Computed values

* α-PbO2-type O₂Sn, neutral point defect V_O: r2SCAN ΔM_tot per vacancy 0.00 μB
* As₂Bi₄S₃ (P3̄m1), neutral point defect V_Bi: r²SCAN+rVV10 ΔM_tot per vacancy 0.00 μB
* Ga₄GeSb₂Te (I4̄2m), neutral point defect V_Te: r²SCAN+rVV10 ΔM_tot per vacancy 0.00 μB
* perovskite DyFeO₃, neutral point defect V_O: r²SCANh (remark: 4f moments left out) ΔM_tot per vacancy 0.00 μB